First-principles data

RhO(OH) (Pmn21) by r2SCAN => energy above hull 0.0 meV/atom, cohesive energy 4.38 eV/atom, density 6.85 g/cm³
Mg3ZnGa4 (C2/m) by r2SCAN => mean Bader charge (Mg) 1.53 e, mean Bader charge (Zn) -0.84 e, mean Bader charge (Ga) -0.94 e
Na2MnSiSe4 (P-4, No. 81), ε_biax = +1% in the (100) plane by HSE12 => calculated smallest direct gap 3.332 eV, largest spin moment on one atom 4.467 μB
Zr2NiAs (P21/m, No. 11) by r2SCAN => mean interband ε2 from 800 to 2500 nm 32
Al0.1875Ga0.8125Sb/Al0.6875Ga0.3125Sb on GaSb(001) by HSE06 + SOC => electron barrier from the first layer into the second 0.314 eV, hole barrier from the first layer into the second 0.222 eV, calculated first layer's gap 0.800 eV, calculated second layer's gap 1.335 eV
Sc2Pt2In (P4/mbm, No. 127), (101)-oriented surface, thickness t = 12.1 Å by BEEF-vdW (remark: doubtful) => density of states within about 0.2 eV of the Fermi level 0.707 states/eV per atom
Mn2FeNi9 (P-3m1, No. 164), transition: Curie by r2SCAN linear response => mean-field Curie temperature by linear response 1972 K, Curie-Weiss temperature by linear response 1971 K, magnon bandwidth by linear response 257 meV
V3CAs (Cmcm) by PBEsol => net moment 0.0 μB per atom